zirconium trisulfide in #11
functional: rVV10
unit-cell volume: 171.1 Å³
number of atoms in the cell: 8
volume per atom: 21.39 Å³

Sn4Ge3Si3 in Imm2
functional: MACE-MPA-0 (machine-learned potential)
cell volume: 534.3 Å³
number of formula units Z: 2

K3PaBr6 in #14
functional: r2SCAN+rVV10
unit cell volume (20 atoms): 722.2 Å³
volume per atom: 36.11 Å³

NiAg5In4 in C2/m
functional: TM
unit cell volume: 399.8 Å³
number of formula units Z: 2

Ba2Si(BF4)2F6 in #146
functional: r2SCAN
cell volume V (hexagonal axes, 57 atoms): 810.0 Å³

RhNi2Al3 in #123
functional: r2SCAN
cell volume (6 atoms): 73.59 Å³

Sc2CrO5 in Cmc21
functional: PBE+U
unit cell volume: 402.2 Å³
number of atoms in the cell: 32
volume per atom: 12.57 Å³

TiAgCo2 in P4/mmm
functional: r2SCAN
remark: doubtful
unit cell volume: 52.60 Å³
number of atoms in the cell: 4

AgIn2 in #160
functional: LDA
conventional cell volume (hexagonal axes): 193.5 Å³
number of atoms in the cell: 9

hexagonal zinc sulfide
functional: PBE
cell volume: 80.74 Å³
number of atoms in the cell: 4

thallium chloride in #63
functional: r2SCAN+rVV10
volume of the unit cell (Z = 4): 234.9 Å³
volume per atom: 29.36 Å³

Fe2HfSe4 in P2/m
functional: r2SCAN+rVV10
cell volume (Z = 1): 144.7 Å³

Rb2LaBiSe4 in #10
functional: r2SCAN+D3(BJ)-ATM
unit cell volume (8 atoms): 262.2 Å³

CuMgSi4O10 in #130
functional: r2SCAN
unit cell volume (64 atoms): 753.3 Å³
volume per atom: 11.77 Å³

La2Ag2O2SeS in #99
functional: r2SCAN
conventional cell volume (Z = 1): 155.6 Å³
volume per atom: 19.45 Å³

InGaAs2 in #8
functional: PBEsol
unit cell volume: 607.8 Å³
number of formula units Z: 6

MoSi2 in Fddd
functional: r2SCAN
cell volume: 319.2 Å³
number of formula units Z: 8

KCu2VBr8 in #2
functional: r2SCAN+rVV10
unit cell volume (Z = 1): 337.3 Å³

Cu6Pd2Sn3 in #12
functional: r2SCAN+rVV10
unit cell volume: 321.9 Å³
number of formula units Z: 2

TiSi2O6 in #5
functional: PBE
volume of the conventional unit cell (Z = 2): 276.9 Å³
volume per atom: 15.38 Å³

Hg3SeTe2 in #156
functional: r2SCAN+rVV10
volume of the conventional unit cell: 198.2 Å³
number of formula units Z: 1

Ba2PbHfO6 in P4/mmm
functional: MACE-MPA-0 (machine-learned potential)
volume of the conventional unit cell (Z = 1): 155.8 Å³

Rh3Pt7 in #12
functional: PET-MAD-S 1.6 (machine-learned potential)
unit cell volume (Z = 2): 297.7 Å³

TiAu4Al3 in #123
functional: LDA
volume of the conventional unit cell (Z = 1): 125.9 Å³
volume per atom: 15.73 Å³

TiTaMoAl in #47
functional: PET-MAD-S 1.6 (machine-learned potential)
cell volume (4 atoms): 64.81 Å³

Sr2Au3Sn4Bi in #115
functional: r2SCAN
cell volume V: 271.7 Å³
number of atoms in the cell: 10

K2SbNbO6 in #6
functional: r2SCAN
unit-cell volume (Z = 1): 126.7 Å³
volume per atom: 12.67 Å³

Sn3Se4 in Pbam
functional: r2SCAN+rVV10
cell volume (14 atoms): 400.3 Å³
volume per atom: 28.59 Å³

In2GaSb2P in Cm
functional: PET-MAD-S 1.6 (machine-learned potential)
volume of the unit cell (12 atoms): 354.3 Å³

AlB2-type LuB2 in P6/mmm
functional: PBE
volume of the unit cell (3 atoms): 33.53 Å³

Hf4CoPd5Sn4 in #111
functional: r2SCAN
unit-cell volume: 265.0 Å³
number of atoms in the cell: 14
volume per atom: 18.93 Å³

Cd2TeS in P-4m2
functional: r2SCAN+rVV10
unit cell volume: 118.2 Å³
number of formula units Z: 1